Computed values

With PBEsol, we obtain for Sn<sub>2</sub>CGe (space group R3m) a unit cell volume (hexagonal axes, 24 atoms) of 523.1 Å³.
With r2SCAN, we obtain for KFeNiAs<sub>2</sub> (potassium iron nickel arsenide) (space group P4/nmm) a volume of the unit cell (Z = 2) of 209.2 Å³.
With r2SCAN, we obtain for Mn6Co5Ga (space group Cmmm) a conventional cell volume of 294.7 Å³ and a number of atoms in the cell of 24.
Calculations on Li2ZnCoF6 (space group R3) with r²SCAN+U yield a unit-cell volume (hexagonal axes) of 308.1 Å³, a number of formula units Z of 3 and a volume per atom of 10.27 Å³.
With r2SCAN, we obtain for Cs<sub>10</sub>Cu<sub>5</sub>O<sub>8</sub> (cesium copper oxide) (space group I4/m) a volume of the unit cell (Z = 2) of 1447 Å³ and a volume per atom of 31.46 Å³.
Calculations on AlAg<sub>3</sub> intermetallic (space group Pm-3m) with MACE-MPA-0 (machine-learned potential) yield a volume of the unit cell of 68.76 Å³, a number of formula units Z of 1 and a volume per atom of 17.19 Å³.
Calculations on Hf<sub>3</sub>ZrTi<sub>4</sub>Ge<sub>4</sub> (hafnium zirconium titanium germanide) (space group Amm2) with PET-OMat-S (machine-learned potential) yield a unit cell volume of 428.1 Å³ and a number of formula units Z of 2.
With r2SCAN, we obtain for MnCu<sub>12</sub>Ga<sub>3</sub> intermetallic (space group P4/mmm) a volume of the conventional unit cell (Z = 1) of 195.2 Å³.